Computed values

Crystal  Space group  System  Theory  Remark  Result
Pb₂CdSn₃S₆  C2/m  -  DFT-PBEsol  doubtful: the gap is so narrow that the bands may be inverted  harmonic mean of the directional hole effective masses 0.149 mₑ
Ba₄CuAuO₄Cl₂  C2/m  -  DFT-r2SCAN  doubtful  harmonic mean of the directional hole effective masses 9.110 mₑ
As₄S₂TeSeCl₄  Cm  -  GLLB-SC  -  harmonic mean of the directional hole effective masses 1.734 mₑ
LiAgTa₂Se₆  R3  -  DFT (LDA)  -  harmonic mean of the directional hole effective masses 0.395 mₑ
SnTeS₄  P1̄  -  r2SCAN+D3(BJ)  -  harmonic mean of the directional hole effective masses 0.998 mₑ
Zn2SnHfO6  R3  -  DFT-r2SCAN  doubtful  harmonic mean of the directional hole effective masses 3.793 mₑ
Ba₃V₂O₈  C2/m  -  DFT-r2SCAN  doubtful: two programs disagree under PBEsol  harmonic mean of the directional hole effective masses 2.293 mₑ
chalcopyrite ZnGeN₂  -  -  SOGGA  -  harmonic mean of the directional hole effective masses 0.406 mₑ
H2Ca2O3  P-3m1  -1.6% uniaxial strain along [11-20]  DFT-HSE06  doubtful  harmonic mean of the directional hole effective masses 1.522 mₑ
BeCuGaSe₃  Cc  biaxially strained by -1% in the (001) plane  DFT-r2SCAN  doubtful  harmonic mean of the directional hole effective masses 0.440 mₑ
Sc₃AsS₃  Cm  -  v2-sregTM  doubtful  harmonic mean of the directional hole effective masses 1.625 mₑ
RbSnInBr₆  P312  -  optPBE-vdW  -  harmonic mean of the directional hole effective masses 3.014 mₑ; highest Gamma-point phonon wavenumber of the calculated cell 166.2 1/cm
SiC₂N₄  Pn3̄m  biaxially strained by +2% in the (001) plane  DFT-r2SCAN  doubtful  harmonic mean of the directional hole effective masses 0.877 mₑ
Zn₆HfO₈  Fm3̄m  -  HLE16  doubtful  harmonic mean of the directional hole effective masses 1.211 mₑ
PbTeWO₆  P3  -  DFT-PBEsol  doubtful: two programs disagree under PBEsol  harmonic mean of the directional hole effective masses 1.148 mₑ
Cs₄Rb₄ZnHgBi₄  C2/m  1 GPa  r2SCAN+D3(BJ)  doubtful  harmonic mean of the directional hole effective masses 1.101 mₑ
NaGeP  P63mc  -  DFT-r2SCAN  -  harmonic mean of the directional hole effective masses 0.440 mₑ
Te₄Sb₃AsCl₄  Cm  -  SCAN+rVV10  -  harmonic mean of the directional hole effective masses 0.646 mₑ
Na4CdAs2  R-3m  +2.4% biaxial strain in the (0001) plane, other dimensions held  optB88-vdW  -  harmonic mean of the directional hole effective masses 0.631 mₑ; strain energy per atom 5.530 meV/atom; average in-plane stress (tensile positive) 1.216 GPa
ε-InSe  P6̄m2  ultrathin sheet, 2 layers thick  GLLB-SC  -  harmonic mean of the directional hole effective masses 3.072 mₑ
Be₂GeSiAsP₃  P1  -  DFT-r2SCAN  -  harmonic mean of the directional hole effective masses 0.274 mₑ; GH 70.15 GPa; Young's modulus (Voigt–Reuss–Hill average) 167.7 GPa; formation energy referenced to the I4̄ phases of Be₂GeSiP₄ and Be₂GeSiAs₄ 4.252 meV/atom; VRH Poisson's ratio 0.195; longitudinal sound speed in the polycrystalline material 7.404 km s⁻¹
Pb₃STe₂  Immm  biaxially strained by -1.5% in the (010) plane  DFT-PBEsol  doubtful  harmonic mean of the directional hole effective masses 0.101 mₑ
α-CdP₂  -  biaxially strained by +2% in the (100) plane  MVS  -  harmonic mean of the directional hole effective masses 0.566 mₑ
K₂InBiI₆  R3  -  DFT-PBEsol  -  harmonic mean of the directional hole effective masses 0.166 mₑ; GH 4.10 GPa; Young's modulus (Voigt–Reuss–Hill average) 11.18 GPa; elastic constant C11 20.19 GPa; elastic constant C12 12.68 GPa